First-principles data

| crystal | symmetry | case | method | remark | result |
|---|---|---|---|---|---|
| CaScHf2N4 | Imma, no. 74 | - | r²SCAN | - | mean Bader basin volume (Ca) 10.6 Å³; mean Bader basin volume (Sc) 9.5 Å³; mean Bader basin volume (Hf) 10.8 Å³; mean Bader basin volume (N) 13.9 Å³ |
| C16H15BrN2O2 | Cc, no. 9 | - | r2SCAN+rVV10 shifted to the HSE06 gap | - | theoretical onset above band gap 0.00 eV; onset of direct absorption at 10 per μm 2.57 eV; direct absorption at 589 nm 0.00 per μm; efficiency of an ideal solar cell 0.5 μm thick by direct absorption 19.4 % |
| MgPd4In | Cmmm, no. 65 | - | r²SCAN | - | bulk modulus 139 GPa |
| Ba2SrPuO6 | P21/c | - | r2SCAN shifted to the HSE06 gap | - | refractive index at 589 nm (nearly perpendicular to the bc plane) 2.01; refractive index at 589 nm (along b) 2.04; refractive index at 589 nm (at 8° from c) 2.04 |
| Mn13Fe3 | Amm2, no. 38 | nickel replacing iron (Ni_{Fe}) (next to 2 Fe and 10 Mn), on 1 of 6 sublattice sites | r2SCAN+rVV10 | doubtful: the cells may be in different spin or electronic states, so their differences needn't come from the stated change | substitution energy -0.39 eV |
| In0.9375Al0.0625P/In0.5Ga0.5As on InP(001) | - | - | HSE06+SOC | - | electron barrier from the first layer into the second -0.379 eV; hole barrier from the first layer into the second -0.452 eV; theoretical first layer's gap 1.483 eV; theoretical second layer's gap 0.652 eV |
| Na2Co(HPO3)2 | P2_12_12_1, no. 19 | - | r2SCAN+U shifted to the HSE06 gap | - | onset of direct absorption at 1 per μm 5.10 eV; theoretical onset above band gap 0.19 eV; onset of direct absorption at 10 per μm 5.90 eV; direct absorption at 589 nm 0.00 per μm; efficiency of an ideal solar cell 0.5 μm thick by direct absorption 0.0 % |
| indium(III) hydroxide | R-3, no. 148 | - | r²SCAN | - | electron density of states mass 0.36 m_e; effective density of conduction states at 300 K 5.5e+18 per cm³; distance to the next conduction band 4.15 eV; hole mass 2.5 m_e; hole density of states mass 4.9 m_e; effective density of valence states at 300 K 2.7e+20 per cm³ |
| Mg2CdSeS2 | Cmc2_1, no. 36 | - | r2SCAN+rVV10 | - | energy above hull 59 meV/atom; cohesive energy 3.62 eV/atom; density 3.45 g/cm³ |
| NbPdAu | I4mm, no. 107 | - | r²SCAN | - | interband ε2 (0.5 eV) 99; interband ε2 (0.75 eV) 67; interband ε2 (1 eV) 48; interband ε2 (1.25 eV) 37; interband ε2 (1.5 eV) 27; interband ε2 (2 eV) 17 |
| ZnBeS2 | I-42d | at 300 K | r²SCAN | - | median free path (heat carriers) 250 nm; median speed (heat carriers) 3.5 km/s; median lifetime (heat carriers) 72 ps |
| B4PAsSb2 | R3m, no. 160 | - | r²SCAN | - | lowest optical phonon at the zone centre (negative if imaginary) 82.59 cm⁻¹ |